- ZnHg3Te4 (space group No. 121): r2SCAN+rVV10 total spin moment 0.00 μB per formula unit